Crystal, Space group, Method, Remark, Result
orthorhombic SnPdCa, "Pnma, No. 62", DFT (r2SCAN), -, volume of the conventional unit cell (12 atoms) 271.8 Å³
tetragonal Ni2H, "P4/nmm, No. 129", DFT (r2SCAN), -, volume of the conventional unit cell 46.14 Å³; number of atoms in the cell 6; volume per atom 7.690 Å³
trigonal Zn2Rh3Zr, "P-3m1, No. 164", DFT (r2SCAN), -, volume of the conventional unit cell 176.1 Å³; number of atoms in the cell 12
tetragonal V4Ta2ZrHfGe4, "I4mm, No. 107", PET-OMat-S (machine-learned potential), -, volume of the conventional unit cell 386.1 Å³; number of formula units Z 2
monoclinic Pt2NaKRb2C4, "Cm, No. 8", mBEEF, doubtful: the cell isn't fully relaxed, volume of the conventional unit cell 491.2 Å³; number of formula units Z 2
rhombohedral Cu4FeCrGe2, "R-3m, No. 166", PET-OMat-S (machine-learned potential), -, volume of the conventional unit cell (hexagonal axes) 318.5 Å³; number of atoms in the cell 24; volume per atom 13.27 Å³
trigonal Zn3HgS4, "P3m1, No. 156", DFT-PBEsol, -, volume of the conventional unit cell (8 atoms) 165.4 Å³
monoclinic Al3Ir2Sr2, "C2/m, No. 12", DFT (r2SCAN), -, volume of the conventional unit cell (Z = 2) 305.2 Å³